First-principles data

Calculations on orthorhombic Zr₂I₅Br (No. 38) with rVV10 yield a cell volume of 592.8 Å³, a number of formula units Z of 2 and a volume per atom of 37.05 Å³.
Calculations on cubic AcPt₂ (No. 227) with DFT (r2SCAN) yield a cell volume V (24 atoms) of 506.4 Å³.